Calculated properties

Crystal	Symmetry	Theory	Result
Co2FeHf	No. 123	DFT (r2SCAN)	unit cell volume (4 atoms) 54.88 Å³
V3B2	No. 127	DFT (r2SCAN)	unit cell volume 97.73 Å³; number of formula units Z 2
Al2PAs	No. 115	rev-vdW-DF2	unit cell volume (4 atoms) 88.06 Å³
YAuO2	No. 99	DFT-LDA	unit cell volume (Z = 1) 51.09 Å³
Pd4Te3SeBr8	Cm	MACE-MPA-0+D3(BJ) (machine-learned potential)	unit cell volume (Z = 2) 835.6 Å³
Ge2Sb2Se2S3	No. 8	SevenNet-0 (machine-learned potential)	unit cell volume (Z = 2) 479.0 Å³
C4H12I6O4Ta2	No. 2	rVV10	unit cell volume 478.0 Å³; number of atoms in the cell 28; volume per atom 17.07 Å³
Ga2La3Eu3O10	No. 42	DFT (r2SCAN)	unit cell volume 1040 Å³; number of formula units Z 4; volume per atom 14.44 Å³
LaAg35	P-6m2	DFT-LDA	unit cell volume (36 atoms) 593.3 Å³
SnGe4C2Si	No. 82	DFT (r2SCAN)	unit cell volume 279.2 Å³; number of atoms in the cell 16
AlGaCaSiN4	No. 144	DFT (r2SCAN)	unit cell volume (24 atoms) 272.9 Å³
AlSbSiB3N3Te	No. 143	r2SCAN+rVV10	unit cell volume 189.0 Å³; number of atoms in the cell 10